formula, space group, functional, result
rhombohedral magnesium scandium aluminum oxide MgScAlO4, "R3m, No. 160", r2SCAN meta-GGA, quadrupole coupling size (Sc) 21.6 MHz; highest NQR line (Sc) 4.64 MHz; field gradient Vzz (Al) -2.78 ×10²¹ V/m²; field gradient's asymmetry (Al) 0.00; quadrupole coupling size (Al) 9.86 MHz; highest NQR line (Al) 2.96 MHz
monoclinic Ba-Ag-In-Al compound Ba2Ag6InAl, "C2/m, No. 12", r2SCAN meta-GGA, quadrupole coupling size (In) 156 MHz; highest NQR line (In) 26.0 MHz; field gradient Vzz (Al) 2.03 ×10²¹ V/m²; field gradient's asymmetry (Al) 0.28; quadrupole coupling size (Al) 7.19 MHz; highest NQR line (Al) 2.13 MHz
tetragonal lanthanum nickel zinc germanide La2Ni4ZnGe3, "P-4m2, No. 115", r2SCAN meta-GGA, quadrupole coupling size (Zn) 9.34 MHz; highest NQR line (Zn) 2.80 MHz
NaLiB2N2H10, P-1, r2SCAN meta-GGA, quadrupole coupling size (Li) 0.180 MHz; highest NQR line (Li) 0.090 MHz
hexagonal titanium mercury gallium nitride Ti4HgGaN2, "P-6m2, No. 187", r2SCAN meta-GGA, quadrupole coupling size (N) 0.024 MHz
Sr2InGeS5, Cmc21, r2SCAN meta-GGA, quadrupole coupling size (Ge) 34.9 MHz; highest NQR line (Ge) 5.72 MHz
PdAu8Al2, C2/m, r2SCAN meta-GGA, quadrupole coupling size (Al) 3.23 MHz; highest NQR line (Al) 0.871 MHz
orthorhombic barium palladium antimonide BaPdSb3, "Cmcm, No. 63", r2SCAN+rVV10, quadrupole coupling size (Pd) 58.4 MHz; highest NQR line (Pd) 16.3 MHz
orthorhombic Hf-Ni-Rh-Pd compound HfNiRhPd, "Pmmm, No. 47", r2SCAN meta-GGA, quadrupole coupling size (Ni) 5.64 MHz; highest NQR line (Ni) 2.84 MHz; field gradient Vzz (Rh) -7.72 ×10²¹ V/m²; field gradient's asymmetry (Rh) 0.23; field gradient Vzz (Pd) -6.51 ×10²¹ V/m²; field gradient's asymmetry (Pd) 0.82
BaSr2Ti2O7, I4/mmm, r2SCAN meta-GGA, quadrupole coupling size (Sr) 36.7 MHz; highest NQR line (Sr) 6.11 MHz; field gradient Vzz (Ti) -0.58 ×10²¹ V/m²; field gradient's asymmetry (Ti) 0.00; quadrupole coupling size (Ti) 3.44 MHz; highest NQR line (Ti) 0.736 MHz
trigonal La2Au4GeBi, "P-3m1, No. 164", r2SCAN meta-GGA, quadrupole coupling size (Ge) 48.4 MHz; highest NQR line (Ge) 8.07 MHz; field gradient Vzz (Bi) -36.3 ×10²¹ V/m²; field gradient's asymmetry (Bi) 0.00; quadrupole coupling size (Bi) 370 MHz; highest NQR line (Bi) 61.7 MHz
orthorhombic barium manganese oxide Ba4Mn2O7, "Cmce, No. 64", r2SCAN+U, quadrupole coupling size (Mn) 21.0 MHz; highest NQR line (Mn) 5.61 MHz
tetragonal vanadium nickel arsenide V2Ni9As, "P4/mmm, No. 123", r2SCAN meta-GGA, quadrupole coupling size (As) 27.6 MHz; highest NQR line (As) 13.8 MHz
tetragonal Mo-Ni-Pd compound MoNi2Pd, "P4/mmm, No. 123", r2SCAN meta-GGA, quadrupole coupling size (Ni) 1.62 MHz; highest NQR line (Ni) 0.809 MHz; field gradient Vzz (Pd) 1.85 ×10²¹ V/m²; field gradient's asymmetry (Pd) 0.00; quadrupole coupling size (Pd) 29.5 MHz; highest NQR line (Pd) 8.84 MHz
MgCu2Si2, I4/mmm, r2SCAN meta-GGA, quadrupole coupling size (Cu) 1.27 MHz; highest NQR line (Cu) 0.637 MHz; field gradient Vzz (Si) -1.55 ×10²¹ V/m²; field gradient's asymmetry (Si) 0.00
tetragonal scandium iridium gallium silicide Sc2Ir5GaSi2, "P4/mbm, No. 127", r2SCAN meta-GGA, quadrupole coupling size (Ga) 2.87 MHz; highest NQR line (Ga) 1.44 MHz; field gradient Vzz (Si) -1.76 ×10²¹ V/m²
trigonal RbMnAtO6, "P312, No. 149", r2SCAN meta-GGA, quadrupole coupling size (Mn) 7.51 MHz; highest NQR line (Mn) 2.25 MHz; field gradient Vzz (At) 8.57 ×10²¹ V/m²; field gradient's asymmetry (At) 0.08; field gradient Vzz (O) 12.4 ×10²¹ V/m²; field gradient's asymmetry (O) 0.70
hexagonal Gd-Zn-Tl compound GdZnTl, "P63/mmc, No. 194", r2SCAN meta-GGA, quadrupole coupling size (Zn) 13.9 MHz; highest NQR line (Zn) 4.16 MHz; field gradient Vzz (Tl) 19.6 ×10²¹ V/m²; field gradient's asymmetry (Tl) 0.00
tetragonal tantalum niobium ruthenium boride TaNb2Ru5B2, "P4/mbm, No. 127", r2SCAN meta-GGA, quadrupole coupling size (Nb) 42.1 MHz; highest NQR line (Nb) 6.81 MHz; field gradient Vzz (B) -0.14 ×10²¹ V/m²; field gradient's asymmetry (B) 0.41; quadrupole coupling size (B) 0.136 MHz; highest NQR line (B) 0.070 MHz
BaAu12Al6, R-3m, r2SCAN meta-GGA, quadrupole coupling size (Al) 3.76 MHz; highest NQR line (Al) 1.07 MHz
hexagonal Sc3Ru3GeSi2, "P-62m, No. 189", r2SCAN meta-GGA, quadrupole coupling size (Ru) 104 MHz; highest NQR line (Ru) 30.1 MHz; field gradient Vzz (Ge) -0.22 ×10²¹ V/m²; field gradient's asymmetry (Ge) 0.00; quadrupole coupling size (Ge) 1.03 MHz; highest NQR line (Ge) 0.172 MHz
hexagonal niobium zinc carbide Nb2ZnC, "P63/mmc, No. 194", r2SCAN meta-GGA, quadrupole coupling size (Zn) 24.4 MHz; highest NQR line (Zn) 7.31 MHz; field gradient Vzz (C) 0.13 ×10²¹ V/m²; field gradient's asymmetry (C) 0.00
BaCu2Ga3, Cmcm, r2SCAN meta-GGA, quadrupole coupling size (Cu) 8.56 MHz; highest NQR line (Cu) 4.67 MHz
La2Ir4GaAs3, P-4m2, r2SCAN meta-GGA, quadrupole coupling size (Ga) 23.1 MHz; highest NQR line (Ga) 11.6 MHz